Computed values

According to r2SCAN, In3Ir2La3 (C2/m) has an unscreened intraband plasma energy of 3.09 eV, a minimum unscreened plasma energy over polarizations of 2.74 eV, a ħω of the lowest plasmon of 12.05 eV, a −ε′/ε″ (633 nm) of 0.04, a solar-weighted absorptance of an optically thick sample of 45 % and a visible light transmittance of a 10 nm film of 26 %.
At the r2SCAN level, Ga5GeMg6 (Cmmm) shows an unscreened intraband plasma energy of 8.87 eV, a minimum unscreened plasma energy over polarizations of 8.20 eV, a ħω of the lowest plasmon of 13.45 eV, a −ε′/ε″ (633 nm) of 1.8, a solar-weighted absorptance of an optically thick sample of 17 % and a visible light transmittance of a 10 nm film of 24 %.
At the r2SCAN level, GaMg3Pt2 (Ibam) shows an unscreened intraband plasma energy of 5.54 eV, a minimum unscreened plasma energy over polarizations of 4.99 eV, a ħω of the lowest plasmon of 13.76 eV, a −ε′/ε″ (633 nm) of 0.87, a solar-weighted absorptance of an optically thick sample of 27 % and a visible light transmittance of a 10 nm film of 27 %.
According to r2SCAN, CuNi2Sn (Pmmn) has an unscreened intraband plasma energy of 6.24 eV, a minimum unscreened plasma energy over polarizations of 5.02 eV, a ħω of the lowest plasmon of 15.04 eV, a −ε′/ε″ (633 nm) of 0.25, a solar-weighted absorptance of an optically thick sample of 40 % and a visible light transmittance of a 10 nm film of 35 %.